| Compound | Symmetry | Functional | Theoretical band gap [eV] |
|---|---|---|---|
| As1 Hg1 P1 | R3m | HSE06 hybrid DFT | 0.87 |
| Bi2 Ca1 O4 | C2/m | HSE06 hybrid DFT | 2.87 |